Calculated properties

When Co3Ag4Cu (P2/m) (+0.5% biaxial strain in the (001) plane) is calculated with PBEsol+DMFT, the linear specific heat coefficient γ is 233.44 mJ/(mol K²).
We ran PBEsol+DMFT on Ti₂W₄MnCo (P4̄m2) (superlattice, 1/1 stacking) and found that its linear specific heat coefficient γ is 22.944 mJ/(mol K²).
We ran PBEsol+DMFT on TiNb₂Ru (F4̄3m) (under 9 GPa pressure) and found that its linear specific heat coefficient γ is 10.656 mJ/(mol K²).
When HfTi₂N₂ (Immm) (under 10 GPa pressure) is calculated with PBEsol+DMFT, the linear specific heat coefficient γ is 5.715 mJ/(mol K²).
We ran PBEsol+DMFT on ScNbP₂ (R3̄m) (lattice fixed to that of ScZrP₂) and found that its linear specific heat coefficient γ is 4.724 mJ/(mol K²).
When BaSrCo₄P₈ (P4/mmm) is calculated with PBEsol+DMFT, the linear specific heat coefficient γ is 25.63 mJ/(mol K²).
When CaAgCu₂Ni₂ (Imm2) is calculated with PBEsol+DMFT, the linear specific heat coefficient γ is 16.278 mJ/(mol K²).
When Ti₃Pd₂PtIn₃ (P6̄2m) is calculated with PBEsol+DMFT, the linear specific heat coefficient γ is 33.660 mJ/(mol K²).
We ran PBEsol+DMFT on TaNbS (P4mm) (superlattice, 1/1 stacking) and found that its linear specific heat coefficient γ is 4.926 mJ/(mol K²).
When Tl₂RhF₆ (Fm3̄m) (uniaxially strained by -3% along [110]) is calculated with PBEsol+DMFT, the linear specific heat coefficient γ is 23.391 mJ/(mol K²).
When Sc3PdNi2 (P4/mmm) is calculated with PBEsol+DMFT, the linear specific heat coefficient γ is 9.276 mJ/(mol K²).
When PdNb₂Se₆ (C2/m) (-1% isotropic strain within the (100) plane) is calculated with PBEsol+DMFT, the linear specific heat coefficient γ is 4.725 mJ/(mol K²).
When MgCuZn2Se4 (I-42m) (-2% uniaxial strain along [100]) is calculated with PBEsol+DMFT, the linear specific heat coefficient γ is 10.384 mJ/(mol K²).
We ran PBEsol+DMFT on the (001) surface of NiZnAs (P4/nmm) (t_film = 11.0 Å) and found that its linear specific heat coefficient γ is 6.132 mJ/(mol K²).
When Zr₈Rh₂FeNi (P422) (superlattice, 1/1 stacking) is calculated with PBEsol+DMFT, the linear specific heat coefficient γ is 34.80 mJ/(mol K²).
We ran PBEsol+DMFT on Ru₂Ir (P6̄m2) (remark: doubtful: differences from other cells or methods may come from unequal k-meshes, smearings or other settings) and found that its linear specific heat coefficient γ is 6.630 mJ/(mol K²).